Simulation summary

CuAgF₆ in P312 was studied in mTASK, where its net magnetisation equals 0.00 μB per formula unit.

Within GGA-PBEsol, ZrTa3N6 in P21/m is found to have a total spin moment of 0.00 μB per formula unit.

Within HSE06, LaSrO₂Br in Cmcm is found to have a net moment of 0.00 μB/formula unit.

ThLa₂Na₃ in P3̄m1 was studied in r²SCAN, where its magnetic moment equals 0.00 μB/formula unit.